Simulation summary

## PtGaTaO6 (P42nm)
r²SCAN results
conduction-band effective mass: 0.63 m0

## C14H12BrN5O2 (P-1)
r2SCAN+rVV10 results
conduction-band effective mass: 7.20 m0

## RbLiPtF6 (P-31c)
HSE06 results
remark: doubtful
conduction-band effective mass: 5.95 m0

## LaAlSe2 (Pm)
r²SCAN results
conduction-band effective mass: 0.44 m0

## Lu2CI2 (R-3m)
r2SCAN+rVV10 results
conduction-band effective mass: 0.48 m0

## KLiMoO4 (I-4)
PBEsol results
remark: doubtful
conduction-band effective mass: 3.44 m0

## NaCa2PO (P4/mmm)
r2SCAN+D3(BJ) results
conduction-band effective mass: 0.28 m0

## Ga2STe2 (Imm2), +0.75% biaxial strain in the (100) plane
HLE17 results
conduction-band effective mass: 0.25 m0

## TlCaO2Cl (P21/m)
r²SCAN results
conduction-band effective mass: 0.66 m0

## Ce2CoTiS5 (Cmc21)
r²SCAN results
conduction-band effective mass: 4.10 m0

## BiZnF5 (C2/c)
r²SCAN results
conduction-band effective mass: 0.69 m0

## LiBi2PdO6 (R3)
r²SCAN results
conduction-band effective mass: 7.70 m0

## CdZnGe2P4 (I-4)
r²SCAN results
conduction-band effective mass: 0.26 m0

## Sn5F12 (P21/c)
r²SCAN results
conduction-band effective mass: 1.60 m0

## PtSO4 (C2/c)
r²SCAN results
conduction-band effective mass: 3.30 m0

## KErO2 (R-3m)
r²SCAN results
conduction-band effective mass: 0.66 m0

## half-Heusler VCoSn (F-43m)
LDA results
conduction-band effective mass: 0.39 m0

## C6H12O2 (P-1)
BLYP+D3 results
remark: doubtful
conduction-band effective mass: 5.32 m0

## Rb4Pr3NpS8 (R-3m)
r2SCAN+rVV10 results
conduction-band effective mass: 0.59 m0

## Rb2TiO3 (Cmce)
r²SCAN results
conduction-band effective mass: 2.60 m0

## TlH2N (P21/m), +1.5% biaxial strain in the (001) plane, other dimensions held
vdW-DF2 results
remark: doubtful: a control may not isolate what it is meant to, or may not be quite as described
conduction-band effective mass: 0.36 m0

## MgScInS4 (Imma)
r²SCAN results
conduction-band effective mass: 0.26 m0

## Na2Cu(AsO4)(CO3) (P21/m)
r²SCAN results
conduction-band effective mass: 17.00 m0

## RbKCoO3 (P21/m)
r2SCAN+U results
conduction-band effective mass: 2.80 m0